DFT results

Q: What does r2SCAN, against HSE06's band edges give for H in an interstitial position in Mo3Sc2O12 (space group No. 167)?
A: The defect's acceptor level, above the valence-band top is 4.85 eV and the formation energy of interstitial H⁺ at the valence-band top, from H2 gas is -2.29 eV.

Task: estimate the r2SCAN, against HSE06's band edges result for N incorporated on the O sublattice in Mo5Cu4O17 (space group No. 2).
Answer: defect's acceptor level, above the valence-band top 0.83 eV and defect's deepest level, from the nearer band edge 0.83 eV